{"formula": "cubic BaAsO₃", "sg": "Fm-3m, cubic", "xc": "PBEsol", "unit cell volume [Å³]": 520.7, "number of atoms in the cell": 40, "volume per atom [Å³]": 13.02}
{"formula": "tetragonal Na₂BaPa₂O₇", "sg": "I4/mmm, tetragonal", "xc": "r²SCAN", "conventional cell volume (24 atoms) [Å³]": 393.4}
{"formula": "tetragonal BaIrGe₃", "sg": "I4mm, tetragonal", "xc": "r²SCAN", "volume of the unit cell [Å³]": 213.2, "number of atoms in the cell": 10}
{"formula": "monoclinic ordered Cd₀.₅Hg₀.₅S₀.₇₅Se₀.₂₅", "sg": "Pm, monoclinic", "xc": "PET-MAD-S 1.6 (machine-learned potential)", "volume of the unit cell (8 atoms) [Å³]": 212.8, "volume per atom [Å³]": 26.60}
{"formula": "monoclinic ordered SrHf₀.₅Zr₀.₅O₃", "sg": "C2/m, monoclinic", "xc": "PBEsol", "unit-cell volume [Å³]": 272.2, "number of atoms in the cell": 20}
{"formula": "orthorhombic Fe₂SiO₄(PO₄)", "sg": "Pmma, orthorhombic", "xc": "r2SCAN+U", "unit cell volume [Å³]": 256.3, "number of formula units Z": 2, "volume per atom [Å³]": 10.68}
{"formula": "monoclinic Li₅Ni₄AlTi₂O₁₂", "sg": "C2, monoclinic", "xc": "r²SCAN", "unit cell volume [Å³]": 410.9, "number of atoms in the cell": 48}
{"formula": "Ba2CaB2N4", "sg": "R-3m", "xc": "HSE06", "unit cell volume (hexagonal axes, Z = 9) [Å³]": 1379}
{"formula": "tetragonal V₃AlH", "sg": "P4₂/mnm, tetragonal", "xc": "r²SCAN", "conventional cell volume [Å³]": 229.0, "number of formula units Z": 4}
{"formula": "trigonal CaMg₂As₂", "sg": "P-3m1, trigonal", "xc": "optPBE-vdW", "conventional cell volume (5 atoms) [Å³]": 118.8}
{"formula": "tetragonal Ca₂SbH₂", "sg": "I4/mmm, tetragonal", "xc": "r²SCAN", "unit cell volume [Å³]": 188.5, "number of atoms in the cell": 10}
{"formula": "NaN3", "sg": "C2/m", "xc": "optPBE-vdW", "cell volume (8 atoms) [Å³]": 115.3}
{"formula": "tetragonal Li₂Be₂PSb", "sg": "P4mm, tetragonal", "xc": "HSE06", "unit cell volume [Å³]": 91.97, "number of formula units Z": 1}
{"formula": "tetragonal GeBiSbTe₄", "sg": "I-4m2, tetragonal", "xc": "WC", "cell volume [Å³]": 450.8, "number of formula units Z": 2}
{"formula": "monoclinic LiCuUTe₃", "sg": "P2₁/m, monoclinic", "xc": "r2SCAN+rVV10", "volume of the conventional unit cell (12 atoms) [Å³]": 312.8}
{"formula": "triclinic NaLi₃SiO₄", "sg": "P1, triclinic", "xc": "r²SCAN", "unit-cell volume [Å³]": 452.3, "number of formula units Z": 5, "volume per atom [Å³]": 10.05}
{"formula": "trigonal Ni₃I₂O₁₂", "sg": "P-3, trigonal", "xc": "r2SCAN+U", "unit-cell volume (Z = 1) [Å³]": 198.1}
{"formula": "tetragonal ordered ZrSiSe₀.₅S₀.₅", "sg": "P4mm, tetragonal", "xc": "PET-OMAD-S (machine-learned potential)", "unit-cell volume [Å³]": 103.6, "number of atoms in the cell": 6}
{"formula": "post-perovskite magnesium metagermanate", "sg": "Cmcm, orthorhombic", "xc": "rigid-ion Morse (force field)", "unit-cell volume [Å³]": 187.9, "number of formula units Z": 4}
{"formula": "tetragonal Nb₅Ga₃", "sg": "I4/mcm, tetragonal", "xc": "r²SCAN", "volume of the unit cell (32 atoms) [Å³]": 537.9}
{"formula": "half-Heusler TiNiGe", "sg": "F-43m, cubic", "xc": "r²SCAN", "volume of the conventional unit cell (12 atoms) [Å³]": 177.4}
{"formula": "monoclinic Mn₂Hg₂SeTe₃", "sg": "Cm, monoclinic", "xc": "r²SCAN", "volume of the conventional unit cell [Å³]": 515.4, "number of formula units Z": 2, "volume per atom [Å³]": 32.21}
{"formula": "monoclinic YCBr", "sg": "C2/m, monoclinic", "xc": "r2SCAN+rVV10", "unit cell volume [Å³]": 257.3, "number of atoms in the cell": 12}
{"formula": "Fe2Pt3Ni3", "sg": "C2/m", "xc": "MACE-MPA-0 (machine-learned potential)", "conventional cell volume (16 atoms) [Å³]": 212.2}
{"formula": "orthorhombic In₂GaAlAs₄", "sg": "Pmm2, orthorhombic", "xc": "PBE", "volume of the conventional unit cell [Å³]": 211.7, "number of formula units Z": 1}
{"formula": "tetragonal Mn₂Fe₃Si", "sg": "I4₁/amd, tetragonal", "xc": "r²SCAN", "conventional cell volume (Z = 4) [Å³]": 284.2, "volume per atom [Å³]": 11.84}
{"formula": "monoclinic ZnIn₂SiP₄", "sg": "Pc, monoclinic", "xc": "r2SCAN+rVV10", "unit cell volume [Å³]": 349.9, "number of formula units Z": 2}
{"formula": "In2AlSb3", "sg": "P3m1", "xc": "PBE", "unit-cell volume (Z = 1) [Å³]": 203.8, "volume per atom [Å³]": 33.97}
{"formula": "monoclinic ordered Ge₀.₂₅Si₀.₇₅", "sg": "C2/m, monoclinic", "xc": "GFN1-xTB (tight binding)", "unit cell volume [Å³]": 359.9, "number of atoms in the cell": 16}
{"formula": "monoclinic Si₂GeN₄", "sg": "P2₁/m, monoclinic", "xc": "PET-OMat-S+D3(BJ) (machine-learned potential)", "volume of the conventional unit cell [Å³]": 155.3, "number of formula units Z": 2, "volume per atom [Å³]": 11.09}
{"formula": "PrAgSe2", "sg": "P21/c", "xc": "r²SCAN", "conventional cell volume [Å³]": 399.4, "number of formula units Z": 4, "volume per atom [Å³]": 24.96}
{"formula": "triclinic InBrCl₂", "sg": "P1, triclinic", "xc": "r2SCAN+D3(BJ)", "cell volume [Å³]": 226.6, "number of formula units Z": 2}